First-principles data

compound  symmetry  method  result  lab value
Na3VO4  I-43m, #217  DFT (r2SCAN)  density 3.04 g/cm³; cohesive energy 4.67 eV/atom  Na3VO4 (cubic): density 2.722 g/cm³
RbK3S2  Pn-3m, #224  DFT (r2SCAN)  net magnetic moment 0.00 μB per atom  -